Simulation summary

Ba3In(BO3)3 in R-3 | r²SCAN | electron occupation of the 2p subshell per boron atom 1.1 | VBM-referenced center of mass of the occupied B 2p partial DOS -3.97 eV | electron occupation of the 2p subshell per oxygen atom 5.1 | VBM-referenced center of mass of the occupied O 2p partial DOS -2.35 eV
Au3 Ir1 Sn4 Sr2 in #115 | r²SCAN | electron occupation of the 5p subshell per tin atom 3.1 | centre of gravity of the occupied Sn 5p states with respect to the Fermi energy -3.26 eV
In15 Mg4 Sn1 in #123 | r²SCAN | electron occupation of the 5s subshell per indium atom 1.3 | centre of gravity of the occupied In 5s states with respect to the Fermi energy -4.84 eV | electron occupation of the 5p subshell per indium atom 2.0 | centre of gravity of the occupied In 5p states with respect to the Fermi energy -3.50 eV | electron occupation of the 5s subshell per tin atom 1.6 | centre of gravity of the occupied Sn 5s states with respect to the Fermi energy -6.36 eV
Gd1 K1 O8 S2 in #2 | r²SCAN | electron occupation of the 3p subshell per sulfur atom 1.2 | VBM-referenced center of mass of the occupied S 3p partial DOS -6.13 eV | electron occupation of the 2p subshell per oxygen atom 4.9 | VBM-referenced center of mass of the occupied O 2p partial DOS -2.76 eV